formula & symmetry & method & result \\
\hline
La2YCo2B2N3 & I4/mmm & r²SCAN & energy above hull (E_hull) 52 meV/atom; cohesion energy 5.95 eV per atom; N(EF) 0.24 per eV per atom; bare Sommerfeld coefficient 5.6 mJ/(mol K²); ρ_calc 6.90 g/cm3 \\
intermetallic Ta2MnFe3 & R-3m, rhombohedral & r²SCAN & energy above hull (E_hull) 18 meV/atom; cohesion energy 5.61 eV per atom; N(EF) 0.73 per eV per atom; bare Sommerfeld coefficient 10.38 mJ/(mol K²); ρ_calc 12.04 g/cm3; formation enthalpy with spin-orbit coupling -0.094 eV per atom \\
MoNi4 & I4/m & r²SCAN & energy above hull (E_hull) 6 meV/atom; cohesion energy 4.89 eV per atom; N(EF) 1.06 per eV per atom; bare Sommerfeld coefficient 12.55 mJ/(mol K²); ρ_calc 9.70 g/cm3 \\
Mg2Ni3In & P63/mmc & r²SCAN & energy above hull (E_hull) 35 meV/atom; cohesion energy 3.45 eV per atom; N(EF) 0.55 per eV per atom; bare Sommerfeld coefficient 7.80 mJ/(mol K²); ρ_calc 6.30 g/cm3 \\